Rb2Gd4Cu4S9 (space group C2/m) was studied in r2SCAN meta-GGA, where its r.m.s. amplitude of vibration of copper parallel to the a axis at 298 K equals 0.126 Å, its root mean square displacement (RMSD) of Cu along the crystallographic b axis at 298 K equals 0.112 Å, its u_rms of Cu along c at 298 K equals 0.139 Å, its r.m.s. amplitude of vibration of sulfur parallel to the a axis at 298 K equals 0.091 Å, its root mean square displacement (RMSD) of S along the crystallographic b axis at 298 K equals 0.086 Å and its u_rms of S along c at 298 K equals 0.097 Å.
Within SevenNet-0 (machine-learned potential), tetragonal BaGeN2 (space group P4/nmm, #129) is found to have a single-crystal elastic constant C11 of 118.7 GPa, a single-crystal elastic constant C12 of 126.2 GPa, a single-crystal elastic constant C13 of 55.35 GPa, a single-crystal elastic constant C33 of 118.6 GPa and a single-crystal elastic constant C44 of 34.48 GPa.
monoclinic LaAcTh2Sb4 (space group P2/m, #10) was studied in r2SCAN+rVV10, where its R at λ = 450 nm equals 39 %, its R at λ = 550 nm equals 37 %, its R at λ = 633 nm equals 33 % and its R at λ = 650 nm equals 32 %.
amorphous Si52B36P12 oxide was studied in r2SCAN+rVV10 (remark: a learned potential made the glass), where its mass per unit volume equals 2.205 g cm⁻³, its elastic modulus (E) equals 48.707 GPa, its average cation coordination number equals 3.683, its average bond length equals 1.533 Å and its energy of formation ΔE_f equals -2.727 eV atom⁻¹.
Sr3Al5 (space group P63/mmc) was studied in r2SCAN meta-GGA, where its average volume per atom equals 26.4 Å^3/atom.
tetragonal Ba2SrNBi (space group P4/mmm, #123) was studied in SevenNet-0 (machine-learned potential), where its average volume per atom equals 33.6 Å^3/atom.
Within r2SCAN with HSE06 band edges, F on O's site in Sr2ZrO4 (space group Pbam) (site 4g at 0.21 0.05 0) (remark: further charges may be stable) is found to have an ε(1+/0) − E_v of 4.53 eV and an E_c − ε(1+/0) of 0.58 eV.
Within HSE06 with spin–orbit coupling, orthorhombic In4Se3 (space group Pnnm, #58) is found to have a Seebeck tensor component S_aa at room temperature without doping of -511 μV K⁻¹, a Seebeck tensor component S_aa at 600 K without doping of -298 μV K⁻¹, a Seebeck tensor component S_aa at 900 K without doping of -258 μV K⁻¹ and a Seebeck tensor component S_bb at 900 K without doping of -76 μV K⁻¹.
V_Te^{×} in tetragonal CuHg2GaTe4 (space group I-4, #82) (32-atom cell, from the pure elements) was studied in r2SCAN+SOC (remark: doubtful: it includes the strain energy of another functional's geometry), where its formation energy equals 1.90 eV.
Within HSE06 with spin–orbit coupling, conduction electrons in monoclinic SrCa3Sn4O12 (space group Pm, #6) is found to have a thermoelectric power (TEP) at room temperature with doping of 1e+18 per cubic centimetre of -369 μV K⁻¹, a thermoelectric power (TEP) at room temperature with doping of 1e+19 per cubic centimetre of -182 μV K⁻¹ and a thermoelectric power (TEP) at room temperature with doping of 1e+20 per cubic centimetre of -54 μV K⁻¹.
Within HSE06 with spin–orbit coupling, free holes in orthorhombic Bi2Te3 (space group Fmm2, #42) is found to have a maximum PF/τ at room temperature of 13 ×10¹⁰ W/(m K² s), a maximum PF/τ at 600 K of 29 ×10¹⁰ W/(m K² s) and a maximum PF/τ at 900 K of 49 ×10¹⁰ W/(m K² s).
Within r2SCAN shifted to the HSE06 gap, monoclinic Li11TiP5 (space group Cm, #8) is found to have a calculated energy difference ΔE (absorption onset minus band gap) of 0.45 eV, a direct absorption onset at α = 10 μm⁻¹ of 2.16 eV, a direct-transition absorption coefficient α(589 nm) of 6.9 per μm and an ideal solar conversion efficiency of a 0.5 micron thick PV cell without phonon-assisted absorption of 19.3 %.
Within HSE06 hybrid DFT, N_O–Al_Si in zircon (ZrSiO4) (remark: Al_Si–N_O(+4) has rearranged away from the named sites) is found to have a μ_spin(q = +4) of 0 μB.
monoclinic ScVAsSe2 (space group P2/m, #10) was studied in r2SCAN+rVV10, where its crystal density equals 5.22 g cm⁻³, its energy above the convex hull of competing phases equals 84 meV/atom, its crystal binding energy relative to isolated atoms equals 4.78 eV atom⁻¹ and its density of states at the Fermi energy equals 0.17 per eV per atom.
β-WP2(010) with a hexagonal TaB2(10-11) overlayer was studied in r2SCAN+rVV10, where its work of separation (WoS) equals 1.59 J/m2, its shortest distance across the interface equals 1.93 Å and its contact potential difference V_CPD equals -0.481 eV.
Within r2SCAN meta-GGA, tetragonal Zr8W (space group I4/mmm, #139) (+0.5% biaxial strain in the (001) plane) is found to have a unit-cell parameter a of 10.89 Å, a unit-cell parameter c of 3.383 Å, a crystal density of 7.562 g cm⁻³, an average nearest-neighbour interatomic distance of 2.971 Å, a minimum first-shell distance around Zr of 2.886 Å and a longest Zr–neighbour distance in the first coordination sphere of 3.795 Å.